Simulation summary

At the DFT (r2SCAN) level, K2NiP2 in Cmcm shows a total magnetic moment of 0.00 μB per formula unit.